DFT results

MgCu4Sn-type NdMgNi4 was studied in DFT (r2SCAN), where its net magnetisation without the 4f contribution equals 0.65 μB per formula unit, its non-4f contribution to the magnetisation equals 0.087 T and its percentage spin polarisation at E_F without 4f moments equals -49.
Within DFT (r2SCAN), cubic Ra2NdPtO6 (Fm-3m, no. 225) (remark: 4f levels left out) is found to have a net magnetisation without the 4f contribution of 1 μB per formula unit, a non-4f contribution to the magnetisation of 0.073 T and a percentage spin polarisation at E_F without 4f moments of -100.
Within DFT (r2SCAN), orthorhombic Er5Co2Te2 (Cmcm, no. 63) is found to have a net magnetisation without the 4f contribution of 0.07 μB per formula unit, a non-4f contribution to the magnetisation of 0.004 T and a percentage spin polarisation at E_F without 4f moments of 6.